DFT results

According to hybrid DFT (HSE06), RbMnCrSe2 (I-4m2) has a computed smallest direct gap of 1.03 eV and a D_calc of 4.50 g/cm^3.
At the hybrid DFT (HSE06) level, imiterite (Ag2HgS2) (P21/c) shows a computed smallest direct gap of 1.46 eV.
At the hybrid DFT (HSE06) level, HgCrO4 (I41/amd) shows a computed smallest direct gap of 3.20 eV.
At the hybrid DFT (HSE06) level, thiogallate-type CdAl2S4 shows a computed smallest direct gap of 4.07 eV. When CdAl2S4 (I-4) is measured, the band gap is 4.2 eV (tetragonal, approximate).
At the hybrid DFT (HSE06) level, Li3SF (P63/mmc) shows a computed smallest direct gap of 4.93 eV.
According to hybrid DFT (HSE06), Rb7Au3W2O8 (Cm) has a computed smallest direct gap of 3.37 eV.
According to hybrid DFT (HSE06), AuAl5Po8 (P-42m) has a computed smallest direct gap of 0.69 eV.
At the hybrid DFT (HSE06) level, TlAgAsTe2 (P21/c) shows a computed smallest direct gap of 1.32 eV.
According to hybrid DFT (HSE06), SrCN2 (I4/mcm) has a computed smallest direct gap of 4.47 eV, a D_calc of 3.78 g/cm^3 and an energy relative to competing phases of 63 meV per atom.
At the hybrid DFT (HSE06) level, CsKPt3Se4 (Fmm2) shows a computed smallest direct gap of 2.11 eV.
At the DFT-PBEsol level, Li2BaMg2Te4 (C222) shows a computed smallest direct gap of 1.74 eV.
At the hybrid DFT (HSE06) level, Li4Cd3ZnP4 (Pmn21) shows a computed smallest direct gap of 1.30 eV.